{"formula": "CaSc2Si2", "sg": "I4/mmm", "xc": "r2SCAN", "cell volume V [Å³]": 226.9, "number of atoms in the cell": 10}
{"formula": "CaMn2O3", "sg": "P-3m1", "xc": "r²SCAN+U", "cell volume (6 atoms) [Å³]": 70.98}
{"formula": "La2BeO4", "sg": "Pnma", "xc": "r2SCAN", "cell volume V [Å³]": 419.4, "number of atoms in the cell": 28}
{"formula": "BeCdSn2As4", "sg": "I-4", "xc": "r²SCAN+rVV10", "cell volume (16 atoms) [Å³]": 396.8}
{"formula": "ordered CdSi0.5Ge0.5P1.5As0.5", "sg": "P1", "xc": "LDA", "unit-cell volume (8 atoms) [Å³]": 174.3}
{"formula": "RbAg7Bi8F32", "sg": "P4/mmm", "xc": "r²SCAN0", "cell volume (48 atoms) [Å³]": 735.4}
{"formula": "Cd3HgZn6S10", "sg": "Pm", "xc": "r2SCAN", "unit-cell volume [Å³]": 437.1, "number of formula units Z": 1}
{"formula": "AuCu7", "sg": "Fm-3m", "xc": "WC", "unit cell volume (Z = 4) [Å³]": 390.2, "volume per atom [Å³]": 12.19}